DFT results

Within vdW-DF3-opt2, NeArAs4O6 [Cm] is found to have a unit cell volume of 460.3 Å³, a number of atoms in the cell of 24 and a volume per atom of 19.18 Å³.